DFT results

Li2GeF6 (P42/mnm) was studied in r2SCAN+rVV10, where its total magnetic moment equals 0.00 μB per formula unit.
Within r²SCAN, cubic ScPt₂Zn (Fm3̄m, #225) is found to have a total magnetic moment of 0.00 μB per formula unit.
Within PBE, CoGa (R-3m) is found to have a total magnetic moment of 0.73 μB per formula unit.
Within r²SCAN, monoclinic Tl₂CrUS₄ (P2/m, #10) is found to have a total magnetic moment of 6.0 μB per formula unit.
monoclinic YScMn₂CSi₂ (Cm, #8) was studied in PBEsol, where its total magnetic moment equals 1.47 μB per formula unit.
L12 Ni₃Fe was studied in r²SCAN, where its total magnetic moment equals 5.31 μB per formula unit.
Within MS2, La2FeAlO6 (I4/m) (remark: another spin order may be lower) is found to have a total magnetic moment of 1.0 μB per formula unit.
Sr2HfRuO6 (P4/mmm) was studied in rVV10 (remark: another spin order may be lower), where its total magnetic moment equals 2.05 μB per formula unit.
cubic MoIr₇ (Fm3̄m, #225) was studied in r²SCAN, where its total magnetic moment equals 0.00 μB per formula unit.
trigonal MnB₂O₄F (P3₂, #145) was studied in r²SCAN (remark: another spin order may be lower), where its total magnetic moment equals 4.0 μB per formula unit.
Within HSE06, tetragonal Y₂NbSiN₅ (P4/nmm, #129) is found to have a total magnetic moment of 0.00 μB per formula unit.
tetragonal CaEu₂H₆ (I4/mmm, #139) was studied in r2SCAN+rVV10 (remark: the magnetic order is undecided), where its total magnetic moment equals 13.91 μB per formula unit.
perovskite KZnF3 (Pm-3m) was studied in HSE06, where its total magnetic moment equals 0.00 μB per formula unit.
LaFe2TiO6 (P3m1) was studied in LDA+U (remark: another spin order may be lower), where its total magnetic moment equals 9.0 μB per formula unit.
Within r2SCAN+rVV10, Cu(H3PO4)2(H2PO4)2 (P-1) is found to have a total magnetic moment of 0.00 μB per formula unit.
Within PBEsol, tetragonal NaNiTl₂F₆ (I4/mmm, #139) (remark: another spin order may be lower) is found to have a total magnetic moment of 1.0 μB per formula unit.
Within r²SCAN, trigonal TlRuTeO₆ (P3̄1c, #163) is found to have a total magnetic moment of 0.00 μB per formula unit.
rhombohedral K₄ZnP₂ (R3̄m, #166) was studied in LAK, where its total magnetic moment equals 0.00 μB per formula unit.
rhombohedral C₃PN₃ (R3m, #160) was studied in r2SCAN+D4, where its total magnetic moment equals 0.00 μB per formula unit.
Within PBEsol, hexagonal Co₁₂Cu₃Pd (P6̄m2, #187) (remark: another spin order may be lower) is found to have a total magnetic moment of 18.67 μB per formula unit.
rhombohedral TiTaCo₃Ag (R3m, #160) was studied in HISS (remark: another spin order may be lower), where its total magnetic moment equals 6.84 μB per formula unit.
Within r2SCAN+U, monoclinic KCrWF₇ (Cm, #8) is found to have a total magnetic moment of 0.00 μB per formula unit.
Within PW91, rhombohedral GdAlO₃ (gadolinium aluminate) (R3̄c, #167) (remark: other calculations of this phase find no net moment) is found to have a total magnetic moment of 7.0 μB per formula unit.
cubic K₂LiScBr₆ (Fm3̄m, #225) was studied in r2SCAN+rVV10, where its total magnetic moment equals 0.00 μB per formula unit.